Computed values

compound	space group	theory	unit cell volume (14 atoms) [Å³]
hexagonal MoSi2P4	P6_3/mmc	r2SCAN	268.0